formula; symmetry; case; functional; calculated band gap [eV]; measured
C10H13NO5; P-1; -; HSE06; 3.39; -
potassium copper oxide K3CuO2; P4_12_12; -; HSE06; 3.26; -
C8H12Cl4N4S2Zn; P-1; -; r²SCAN+rVV10; 3.29; -
sodium iron aluminum hydride NaFeAlH6; P312; -; HSE06; 3.53; -
tetragonal perovskite BTO; -; under uniaxial strain of -2.4% in the [110] direction; LDA; 1.82; BaTiO3 (P4mm): band gap = 3.2 eV (undoped)
La-Ni-Ga-Al compound LaNi4Ga2Al; R-3m; -; HSE06; 0.00; -
yttrium manganese scandium oxide YMn2ScO6; P31m; -; HSE06; 2.63; -
V-Ir-Cu-Ga compound VIrCuGa; F-43m; -; r2SCAN; 0.10; -